First-principles data

Calculations on amorphous As50S50 with r2SCAN+rVV10 (remark: a learned potential made the glass) yield an optical relative permittivity ε_opt of 7.00 and a static dielectric constant ε0 of 9.39.
Calculations on WRhP2 (space group P63/mmc, #194) with r²SCAN yield an imaginary part of the dielectric constant due to interband transitions at 0.5 eV of 5.2, an imaginary part of the dielectric constant due to interband transitions at 0.75 eV of 7.7, an imaginary part of the dielectric constant due to interband transitions at 1 eV of 16, an imaginary part of the dielectric constant due to interband transitions at 1.25 eV of 23, an imaginary part of the dielectric constant due to interband transitions at 1.5 eV of 23 and an imaginary part of the dielectric constant due to interband transitions at 2 eV of 17.
With r²SCAN, we obtain for Zr2WCo3 (space group R-3m) a density of states at the Fermi level with spin-orbit coupling of 0.71 per eV per atom and a cohesive energy with SOC of 5.57 eV per atom.
Calculations on BaMgAgAl2 (space group Imm2, #44) with r²SCAN yield a bare Drude plasma energy of 4.29 eV, a minimum unscreened plasma energy over polarizations of 4.06 eV, an energy of the lowest plasmon mode of 10.54 eV, a −ε′/ε″ (633 nm) of 0.06, a total solar absorptance of an opaque surface of 40 % and a visible transmittance T_vis at a film thickness of 10 nm of 24 %.
Calculations on Zr2Mo2C3 (space group C2/m) with r²SCAN yield an imaginary part of the dielectric constant due to interband transitions at 3 eV of 15 and an imaginary part of the dielectric constant due to interband transitions at 5 eV of 12.
Calculations on Sc2Au4ZnAl (space group R-3m, #166) with r²SCAN yield a mean Bader charge on scandium atoms of 1.67 e, a mean Bader charge on gold atoms of -1.30 e, a mean Bader charge on zinc atoms of 0.36 e and a mean Bader charge on aluminum atoms of 1.52 e.
Calculations on TiNbGa2 (space group P4/mmm) with GGA-PBEsol yield a calculated energy gap of 0.0 eV.
Calculations on YPt2B2C (space group I4/mmm, #139) with PBEsol + SOC yield a temperature coefficient of resistance (TCR) at 300 K of 0.40 % per K, a 77 K resistivity of 7.1 μΩ-cm, a ρ_wire (8 nm, 300 K, best of three axes) of 63 μΩ-cm, a 300 K current-weighted mean free path of conduction electrons of 3.4 nm, a transport relaxation time τtr (Drude model, 300 K) of 4.5 fs and a Wiedemann–Franz estimate of κe at T = 300 K of 15 W/mK.